Calculated properties

r2SCAN predicts that Nb10O23 [C2/m] has a formation energy of -2.83 eV per atom.

rMS-RPBEl gives TiIrAg2 [P4/mmm] a formation energy of -0.08 eV per atom.

r²SCAN+rVV10 predicts that Cs2BeP2Se6 [C2/c] has a quadrupole coupling size (Be) of 0.164 MHz, a highest NQR line (Be) of 0.083 MHz, a field gradient Vzz (P) of 1.33 ×10²¹ V/m² and a field gradient's asymmetry (P) of 0.94.

r2SCAN predicts that Pd2Sc2O7 [Fd-3m] (600 K) has a median free path (heat carriers) of 54 nm, a median speed (heat carriers) of 4.3 km/s and a median lifetime (heat carriers) of 8.7 ps.

r²SCAN+SOC gives Mg3Cu2Zn2P4 [P-3m1] (remark: The undoped crystal's own electrons and holes change the coefficient by 10 μV/K or more up to 10²⁰ per cm³ at 300 K, up to 10²⁰ at 600 K and up to 10²⁰ at 900 K, and the second set's often at heavier doping and lower temperature too. Those values, of which some even have their sign reversed, hang on the overlap, and on giving electrons and holes the same relaxation time. r2SCAN can close a real gap. HSE06 gives these bands a gap of 0.13 eV) a undoped conductivity over relaxation time (a, 300 K) of 18 ×10¹⁸ per Ω m s, a undoped conductivity over relaxation time (a, 600 K) of 22 ×10¹⁸ per Ω m s, a undoped conductivity over relaxation time (a, 900 K) of 27 ×10¹⁸ per Ω m s, a undoped conductivity over relaxation time (c, 300 K) of 6.8 ×10¹⁸ per Ω m s, a undoped conductivity over relaxation time (c, 600 K) of 9.1 ×10¹⁸ per Ω m s and a undoped conductivity over relaxation time (c, 900 K) of 12 ×10¹⁸ per Ω m s.

r²SCAN+rVV10 with HSE06 band edges gives trigonal AlAsO4 (0001) with a cubic Pt (111) overlayer (remark: this method failed a lab check: a barrier's change between two metals on one substrate) an electron barrier of 1.92 eV and a hole barrier of 4.31 eV.

HSE06 gives C11H15N3O3 [P-1] a theoretical band gap of 3.80 eV.

HSE06 gives strontium thioaluminate(0 1 1) surface [Fddd] (S-terminated, with 2 S and S beneath, from the bulk band edges) a surface electron affinity of 2.65 eV.

r2SCAN predicts that Zr4NiSi [I422] has a unscreened plasma energy of free electrons of 2.90 eV, a least unscreened plasma energy over polarisations of 2.72 eV, a lowest plasmon of 17.02 eV, a plasmonic quality −ε1/ε2 at 633 nm of 0.39, a sunlight absorbed by an opaque piece of 38 % and a daylight through a 10 nm film of 27 %.

r2SCAN gives Cu5SnAs [P4/mmm] a bulk modulus of 118 GPa.

r²SCAN with HSE06 band edges predicts that the O self-interstitial in Mg4Nb2O9 [P-3c1] (in the growth environment that most promotes this defect) has a formation energy with Fermi level in mid gap of 2.85 eV.

r2SCAN predicts that Sr4RhPd [C2/c] has a mean Bader charge (Sr) of 1.07 e, a mean Bader charge (Rh) of -2.05 e and a mean Bader charge (Pd) of -2.22 e.

r²SCAN+rVV10 with HSE06 band edges gives tetragonal Bi2O2Te (112) with a cubic Au (100) overlayer, coincidence cell 4 (remark: this method failed a lab check: a barrier's change between two metals on one substrate) a hole barrier of 0.584 eV.

r²SCAN+rVV10 predicts that PdIn4Bi3Sb [P-43m] has a theoretical band gap of 0.00 eV.

r2SCAN gives Bi3O3(AsO4) [R3m] a distance to the next valence band of 0.00 eV.

PET-OMat-S (machine-learned potential) predicts that HfFe5 [F-43m] (+3.6% axial strain along [110] at fixed cross-section) has an energy relative to the unstrained cell of 12.65 meV/atom and a uniaxial stress, positive in tension of 8.549 GPa.

r²SCAN+rVV10 gives ammonium hexachloroplatinate(IV) [Fm-3m] an electron density of states mass of 1.3 m_e, an effective density of conduction states at 300 K of 3.8e+19 per cm³, a distance to the next conduction band of 0.94 eV, a hole mass of 2.7 m_e, a hole density of states mass of 12 m_e and an effective density of valence states at 300 K of 1.1e+21 per cm³.

r2SCAN gives ScZr2Ru [Immm] a bulk modulus of 108 GPa.

r2SCAN predicts that YAg8 [I4/mmm] has an interband ε2 (0.5 eV) of 126, an interband ε2 (0.75 eV) of 56, an interband ε2 (1 eV) of 45, an interband ε2 (1.25 eV) of 24, an interband ε2 (1.5 eV) of 14 and an interband ε2 (2 eV) of 7.3.

r²SCAN+rVV10 gives PbTe3 [I4/mmm] a formation energy of -0.14 eV per atom.

r²SCAN+rVV10 predicts that CsIn2AcI6 [R3] has a theoretical least direct gap of 2.81 eV and a theoretical band gap with spin-orbit coupling of 2.55 eV.

r2SCAN gives Pb6Sn2S7Se [Pmmm] a lattice constant a of 4.216 Å, a lattice constant b of 8.436 Å and a lattice constant c of 11.92 Å.

r2SCAN gives AgIn4SnS8 [R3m] a colour CIELAB (L*) of 54, a colour CIELAB (a*) of -1, a colour CIELAB (b*) of -8 and a colour CIELAB (C*) of 8.

HSE06 gives the (110) surface of CaScZnGa [F-43m] (9.7 Å film) a theoretical band gap of 0.00 eV.

r2SCAN gives Pd7Cu4Sn [P-3m1] a mean Bader basin volume (Pd) of 15.9 Å³, a mean Bader basin volume (Cu) of 11.4 Å³ and a mean Bader basin volume (Sn) of 14.7 Å³.

r²SCAN+rVV10 shifted to the HSE06 gap predicts that RbAcVS4 [P21/m] has a theoretical onset above band gap of 0.11 eV, an onset of direct absorption at 10 per μm of 2.24 eV, a direct absorption at 589 nm of 1.8 per μm and an efficiency of an ideal solar cell 0.5 μm thick by direct absorption of 21.3 %.

r2SCAN predicts that U3Ni5Al19 [Cmcm] has a nearest neighbours (Ni–Al) of 2.35 Å, a nearest neighbours (Al–Al) of 2.60 Å and a nearest neighbours (U–Al) of 3.05 Å.

r²SCAN with HSE06 band edges gives the Mo3Si–Ga2AsP (110) interface (remark: this method failed a lab check: a barrier's change between two contacts on one III–V crystal; this method failed a lab check: a barrier's change between two nitrides or other such compounds on Si or Ge) an electron barrier of 0.840 eV and a hole barrier of 0.967 eV.

r2SCAN gives SrCaIn4O8 [R3m] (300 K) a frequency below which heat is carried (50%) of 48 cm-1 and a frequency below which heat is carried (90%) of 140 cm-1.

r2SCAN predicts that FeNi4Pt [C2/m] has a plasma frequency of 5.63 eV, a rms Fermi velocity of 4.96 ×10⁵ m/s, a resistivity times mean free path of 9.73 ×10⁻¹⁶ Ω m², a lowest plasma frequency of 5.49 eV, a highest plasma frequency of 5.87 eV and a resistivity times mean free path along best axis of 8.97 ×10⁻¹⁶ Ω m².

HSE06 gives NaNb3Cl8 [R-3m] a theoretical least direct gap of 1.77 eV.

r²SCAN with HSE06 band edges gives a F dopant on a Te site in arsenopyrite-type RuSbTe (in the growth environment that most promotes this defect) (remark: further charges may be stable) a formation energy with Fermi level in mid gap of 2.52 eV.